First-principles data

We ran r2SCAN meta-GGA on Ba5Ru2O9Cl2 (P6_3/mmc, no. 194) (300 K) and found that its median MFP of heat-carrying phonons is 11 nm, its median group speed of heat-conducting phonon modes is 2.2 km/s and its median lifetime of the phonons responsible for heat conduction is 5.7 ps.
We ran r2SCAN meta-GGA on KPrPdO3 (potassium praseodymium palladium oxide) (C2/m, no. 12) (300 K) and found that its median MFP of heat-carrying phonons is 37 nm, its median group speed of heat-conducting phonon modes is 3.0 km/s and its median lifetime of the phonons responsible for heat conduction is 11 ps.
When low-temperature 4H-strontium manganese trioxide (600 K) is calculated with r²SCAN+U, the median MFP of heat-carrying phonons is 1.4 nm, the median group speed of heat-conducting phonon modes is 2.5 km/s and the median lifetime of the phonons responsible for heat conduction is 0.66 ps.
We ran r2SCAN meta-GGA on Sm2ZrS5 (Pnma) (at 600 K) and found that its median MFP of heat-carrying phonons is 23 nm, its median group speed of heat-conducting phonon modes is 2.7 km/s and its median lifetime of the phonons responsible for heat conduction is 6.6 ps.
We ran r²SCAN+U+rVV10 on beta-titanium(III) bromide (P6_3/mcm, no. 193) (600 K) and found that its median MFP of heat-carrying phonons is 7.8 nm, its median group speed of heat-conducting phonon modes is 2.4 km/s and its median lifetime of the phonons responsible for heat conduction is 3.3 ps.
When CuCoAlO4 (copper cobalt aluminum oxide) (P4_122, no. 91) (300 K) is calculated with r²SCAN+U, the median MFP of heat-carrying phonons is 160 nm, the median group speed of heat-conducting phonon modes is 4.2 km/s and the median lifetime of the phonons responsible for heat conduction is 35 ps.
We ran r2SCAN meta-GGA on hexagonal gadolinium(III) oxide (P-3m1, no. 164) (600 K) and found that its median MFP of heat-carrying phonons is 4.4 nm, its median group speed of heat-conducting phonon modes is 3.0 km/s and its median lifetime of the phonons responsible for heat conduction is 1.8 ps.
When Co(SO4)F (P-1, no. 2) (600 K) is calculated with r²SCAN+U, the median MFP of heat-carrying phonons is 3.4 nm, the median group speed of heat-conducting phonon modes is 2.8 km/s and the median lifetime of the phonons responsible for heat conduction is 1.1 ps.
We ran r2SCAN meta-GGA on Ge3Si2O(PO4)6 (P-31c) (at 600 K) and found that its median MFP of heat-carrying phonons is 3.5 nm, its median group speed of heat-conducting phonon modes is 2.8 km/s and its median lifetime of the phonons responsible for heat conduction is 1.5 ps.
When ordered Sr0.75Ca0.25S (P4/mmm, no. 123) (300 K) is calculated with r²SCAN+rVV10, the median MFP of heat-carrying phonons is 42 nm, the median group speed of heat-conducting phonon modes is 2.7 km/s and the median lifetime of the phonons responsible for heat conduction is 15 ps.
We ran r2SCAN meta-GGA on CuCo4GaS8 (copper cobalt gallium sulfide) (F-43m, no. 216) (300 K) and found that its median MFP of heat-carrying phonons is 170 nm, its median group speed of heat-conducting phonon modes is 3.5 km/s and its median lifetime of the phonons responsible for heat conduction is 45 ps.
We ran r²SCAN+U on Sr3Ni2O5 (Immm) (at 300 K) and found that its median MFP of heat-carrying phonons is 23 nm, its median group speed of heat-conducting phonon modes is 3.4 km/s and its median lifetime of the phonons responsible for heat conduction is 6.5 ps.